| Crystal | Space group | Functional | Result |
|---|---|---|---|
| Rh2KS2 | I4/mmm | DFT-PBE | unit cell volume 202.9 Å³; number of atoms in the cell 10; volume per atom 20.29 Å³ |
| Ruddlesden–Popper TiLaNaO4 | - | DFT-r2SCAN | unit cell volume (Z = 2) 185.1 Å³; volume per atom 13.22 Å³ |
| Zr2HfY | P4/mmm | DFT-r2SCAN | unit cell volume 99.23 Å³; number of formula units Z 1 |
| TaAs2 | C2/m | r²SCAN+rVV10 | unit cell volume (12 atoms) 214.4 Å³ |
| CNb2 | P-3m1 | DFT-PBEsol | unit cell volume 41.45 Å³; number of formula units Z 1 |
| Sn2GeSi | Pmm2 | DFT-PBEsol | unit cell volume 110.3 Å³; number of formula units Z 1 |
| MoRu8 | I4/mmm | DFT-r2SCAN | unit cell volume 249.2 Å³; number of formula units Z 2; volume per atom 13.84 Å³ |
| Sc4SbTeSeS | P2/m | DFT-r2SCAN | unit cell volume 176.6 Å³; number of formula units Z 1 |
| BiCaO2Br | P2_1/m | DFT-HSE06 | unit cell volume (Z = 2) 212.0 Å³ |
| Cr2Cs6O7 | P2_1/c | PBE+U | unit cell volume (30 atoms) 735.3 Å³ |
| Al3Ni2Ca | P6/mmm | r²SCAN+rVV10 | unit cell volume 95.94 Å³; number of formula units Z 1; volume per atom 15.99 Å³ |
| Zr4TiTc4 | I4/mmm | DFT-r2SCAN | unit cell volume (Z = 2) 318.4 Å³ |